First-principles data

PBEsol predicts that LiPdBe4 (F-43m) has an e-ph-limited resistivity at 300 K, minimised over current direction of 12.13 μΩ-cm, a ratio of the largest to the smallest principal resistivity of 1.00, a phonon contribution to the electrical resistivity at 77 K (Ziman formula) of 0.69 μΩ-cm, a temperature coefficient of resistivity (TCR) due to electron-phonon scattering at 300 K of 0.501 % per K, a Drude scattering time τ at 300 K of 12.3 fs and an unscreened plasma energy ħω_p calculated with the PBEsol functional of 5.73 eV.